First-principles data

Q: What does r²SCAN+rVV10 give for Na2Sb5O3S2C2N2F9 (space group #2)?
A: The antimony 5s occupation number per atom is 1.6, the Sb 5s-band center vs. VBM (occupied states) is -6.31 eV, the antimony 5p occupation number per atom is 1.4, the Sb 5p-band center vs. VBM (occupied states) is -4.36 eV, the carbon 2p occupation number per atom is 2.1 and the C 2p-band center vs. VBM (occupied states) is -4.31 eV.

Task: estimate the DFT-r2SCAN result for Ga3IrY3 (space group #12).
Answer: yttrium 4d occupation number per atom 1.9, DOS-weighted average of E − E_F over occupied Y 4d states -1.94 eV, iridium 5d occupation number per atom 8.0, DOS-weighted average of E − E_F over occupied Ir 5d states -2.55 eV, gallium 4s occupation number per atom 1.1 and DOS-weighted average of E − E_F over occupied Ga 4s states -6.46 eV

Task: estimate the DFT-r2SCAN result for CaTaNbIr2 (space group I-4m2).
Answer: tantalum 5d occupation number per atom 4.0, DOS-weighted average of E − E_F over occupied Ta 5d states -2.98 eV, niobium 4d occupation number per atom 4.3, DOS-weighted average of E − E_F over occupied Nb 4d states -2.95 eV, iridium 5d occupation number per atom 7.9 and DOS-weighted average of E − E_F over occupied Ir 5d states -3.80 eV

Q: What does DFT-r2SCAN give for NiYP2 (space group #129)?
A: The yttrium 4d occupation number per atom is 2.2, the nickel 3d occupation number per atom is 8.9, the DOS-weighted average of E − E_F over occupied Ni 3d states is -2.48 eV, the phosphorus 3p occupation number per atom is 3.7 and the DOS-weighted average of E − E_F over occupied P 3p states is -3.96 eV.